First-principles data

Calculations on fluorite-type CoSi2 (space group Fm-3m) with r²SCAN yield a root mean square Fermi speed of 0.80 ×10⁶ m/s, a coupling weighted logarithmic mean phonon energy of 27 meV, a coupling weighted root mean square phonon energy of 34 meV, a lambda times mean square phonon energy of 440 meV², a phonon energy below which half of lambda lies of 33 meV and a highest phonon energy of 49 meV. With r²SCAN, we obtain for the thorium palladium silicide ThPd₂Si₂ (space group I4/mmm) a root mean square Fermi speed of 0.63 ×10⁶ m/s, a coupling weighted logarithmic mean phonon energy of 15 meV, a coupling weighted root mean square phonon energy of 21 meV, a lambda times mean square phonon energy of 180 meV², a phonon energy below which half of lambda lies of 12 meV and a highest phonon energy of 51 meV.